First-principles data

With r2SCAN, we obtain for TiRuH3 in Cmcm a total magnetic moment of 0.00 μB/formula unit.

With r2SCAN, we obtain for LiIrIn2 in Cmcm a magnetic moment per formula unit of 0.00 μB.

With r2SCAN+rVV10, we obtain for BaZn(BO3)F in P-6 a net magnetic moment per formula unit of 0.00 μB.

With r2SCAN, we obtain for CoIrSi in Pnma a net moment per formula unit of 1.39 μB.

With SCAN, we obtain for ZrVSe4 in Pc (remark: another spin order may be lower) a total spin moment of 1.02 μB per formula unit.

With r2SCAN, we obtain for Zr3AuGa in Pmn2_1 (remark: the magnetic order is undecided) a total spin moment of 0.00 μB per formula unit.

Calculations on cubic K2SiF6 in Fm-3m with HSE06 yield a net moment of 0.00 μB/formula unit.

With TPSS, we obtain for Sr2TiRuO6 in I4/m a magnetic moment per formula unit of 2.0 μB.

With PBEsol+SOC, we obtain for MnFeNiGa in F-43m a net moment per formula unit of 4.01 μB.

Calculations on Y8WSi7O28 in Cm with r2SCAN0 (remark: the magnetic order is undecided) yield a net magnetic moment per formula unit of 2.00 μB.

Calculations on TaMoCo5Ni in P4/mmm with r2SCAN+rVV10 (remark: another spin order may be lower) yield a total magnetic moment of 1.85 μB per formula unit.

Calculations on 2H-SiC with r2SCAN+rVV10 yield a magnetic moment of 0.00 μB/formula unit.

With r2SCAN, we obtain for Gd2Cu2As3O in P4/nmm (remark: the magnetic order is undecided) a total magnetic moment of 0.00 μB per formula unit.

Calculations on WMn in P4/mmm with PBEsol yield a total magnetic moment of 0.00 μB per formula unit.

With r2SCAN+rVV10, we obtain for ScZr2In in P4/mmm a total magnetic moment of 0.00 μB per formula unit.

Calculations on double perovskite Sr2YTaO6 with r2SCAN yield a total magnetic moment of 0.00 μB per formula unit.